{"compound": "Cs2LaAcO4", "space_group": "P-3m1", "method": "HSE06, of the electrons alone, at long wavelengths", "optical anisotropy Δn": 0.069, "RI": 1.893}
{"compound": "orthorhombic PbTlTeI", "space_group": "Cmc21, #36", "method": "r2SCAN, of the electrons alone", "optical anisotropy Δn": 0.447, "RI": 3.406}